Computed values

compound & symmetry & method & bulk modulus [GPa] \\
\hline
Ruddlesden-Popper Sr3Fe2O6 & #139 & r2SCAN+U & 122 \\
YPt6In2 & #160 & r2SCAN & 145 \\
Ti5Ga2C3 & #166 & r2SCAN & 163 \\
V2Pb & #139 & PBEsol & 143 \\
Rb2Y3BO4N2 & #194 & r2SCAN & 93 \\
MnRh2Ga4 & #123 & r2SCAN & 144 \\
Co5IrAl6 & #65 & r2SCAN & 182 \\
BaGa4O7 & #176 & r2SCAN & 150 \\